Calculated properties

Calculations on Ca<sub>2</sub>SbO<sub>2</sub>Se<sub>2</sub> (C2/m) with r²SCAN yield an ω<sub>p</sub> of 2.20 eV, a v<sub>F</sub>,rms of 4.35 ×10⁵ m/s, an electrical resistivity times electron MFP of 44.9 ×10⁻¹⁶ Ω m², a minimum plasma frequency of 0.39 eV, a largest principal plasma frequency of 3.43 eV and a resistivity–mean free path product along the best axis of 18.8 ×10⁻¹⁶ Ω m².
Calculations on ThB<sub>4</sub>O<sub>8</sub> (C2/c) (evaluated at temperature T = 600 K) with r²SCAN yield a lattice thermal conductivity κ<sub>L</sub> in the a direction of 5.2 W m-1 K-1, a phonon thermal conductivity along b of 6.3 W m-1 K-1 and a κ<sub>lat</sub> (c axis) of 6.8 W m-1 K-1.
With r²SCAN, we obtain for HfTaV<sub>4</sub> (F-43m) a V-projected spin moment magnitude from a calculation with spin-orbit coupling of 0.26 μ_B and a total spin magnetic moment with spin-orbit coupling of 1.55 μB per formula unit.
With MS0, we obtain for the (110) surface plane of Rb<sub>2</sub>TeSe<sub>2</sub> (Cmc2<sub>1</sub>) (19.0 Å thick film) a VBM depth below vacuum of 4.1 eV.
Calculations on Cs<sub>3</sub>(NH<sub>3</sub>)<sub>4</sub>F<sub>3</sub> (I-43d) with r²SCAN yield an average Cs Bader charge of 0.89 e, an average N Bader charge of -1.27 e, an average H Bader charge of 0.41 e and an average F Bader charge of -0.86 e.
With HSE, we obtain for C<sub>24</sub>H<sub>32</sub>N<sub>6</sub>NiO<sub>12</sub> (P-1) a theoretical energy band gap of 4.2 eV.
Calculations on Zr<sub>2</sub>TiN<sub>2</sub> (C2/m) with r²SCAN yield a compression modulus of 203 GPa.
With optPBE-vdW, we obtain for In<sub>3</sub>Ga (Pm-3m) (fixed Mg<sub>3</sub>Ga cell) a minimum optical phonon frequency ω<sub>min</sub> at the Γ point (imaginary modes negative) of 70.81 cm⁻¹.
Calculations on La<sub>2</sub>Ga<sub>5</sub>Al (Amm2) with r²SCAN yield an interband imaginary permittivity ε″ at 0.5 eV of 40, an interband imaginary permittivity ε″ at 0.75 eV of 37, an interband imaginary permittivity ε″ at 1 eV of 38, an interband imaginary permittivity ε″ at 1.25 eV of 42, an interband imaginary permittivity ε″ at 1.5 eV of 44 and an interband imaginary permittivity ε″ at 2 eV of 27.
Calculations on WZr<sub>2</sub>S<sub>3</sub>Se<sub>3</sub> (P3m1) with rVV10 (remark: without LO-TO splitting) yield a highest Γ-point phonon frequency of 327 cm⁻¹.
Calculations on FeCo<sub>6</sub> (I4/mmm) with r²SCAN yield a stiffness matrix element C<sub>11</sub> of 291 GPa, a stiffness matrix element C<sub>12</sub> of 161 GPa, a stiffness matrix element C<sub>13</sub> of 162 GPa, a stiffness matrix element C<sub>33</sub> of 287 GPa, a stiffness matrix element C<sub>44</sub> of 156 GPa and a stiffness matrix element C<sub>66</sub> of 156 GPa.
With r²SCAN+rVV10, we obtain for AgSn2Se4 (I-4) a V<sub>zz</sub> at the Ag nucleus of 0.76 ×10²¹ V/m², a η<sub>Q</sub>(Ag) of 0.00, a V<sub>zz</sub> at the Se nucleus of -23.8 ×10²¹ V/m² and a η<sub>Q</sub>(Se) of 0.66.
With M11, we obtain for Na<sub>2</sub>HgSiS<sub>3</sub>Se (Cm) a theoretical lowest direct band-gap energy E<sub>dir</sub> of 7.058 eV.
Calculations on Li2CuP (P63/mmc) with r²SCAN yield a rigidity modulus of 49.7 GPa, a Young's modulus of 119 GPa, a negative ratio of transverse to axial strain of 0.19, a density of 3.37 g/cm³, a bulk modulus −V(∂P/∂V) of 60.5 GPa and a universal anisotropy of 0.73.
Calculations on GdPt<sub>3</sub> (Pm-3m) with r²SCAN yield an ω<sub>p</sub> of 4.80 eV, a v<sub>F</sub>,rms of 4.73 ×10⁵ m/s and an electrical resistivity times electron MFP of 11.6 ×10⁻¹⁶ Ω m².
Calculations on the V<sub>O</sub> defect in Hf<sub>18.18</sub>Si<sub>18.18</sub>N<sub>18.18</sub>O<sub>45.45</sub> glass (at.%) (mean across sites) with r²SCAN (remark: the same calculation in HSE06 failed its lab check in oxides; a learned potential made the glass) yield a (2+/+) defect level above the top of the valence band of 2.37 eV, a (+/0) defect level above the top of the valence band of 1.43 eV, a (0/-) defect level above the top of the valence band of 3.10 eV, a (-/2-) defect level above the top of the valence band of 3.23 eV, a (2+/0) defect level above the top of the valence band of 1.90 eV and a (0/2-) defect level above the top of the valence band of 3.17 eV.